Calculated properties

| crystal | space group | system | functional | remark | result |
|---|---|---|---|---|---|
| Al2Se3 | Cc | - | r2SCAN | - | dimensionless Fröhlich coupling strength for electrons 0.694; electron polaron binding energy E_p 24 meV; electron polaron mass 0.27 m_e; Fröhlich polaron coupling constant for holes 1.66; polaron binding energy for holes 60 meV; hole polaron effective mass 2.0 m_e |
| Li2HgSiSe4 | #40 | - | PBEsol+D3(BJ) | doubtful: it includes the strain energy of another functional's geometry | total-energy difference E − E(ordered I-42m) 11.02 meV/atom |
| CuGa0.875B0.125S2 | I-42d | random alloy | HSE06 | - | calculated E_g^SOC 2.32 eV |
| RhPt2In4 | #12 | - | PBEsol | - | D(E) averaged from about 0.4 eV below to about 0.4 eV above E_F 0.488 states/eV per atom |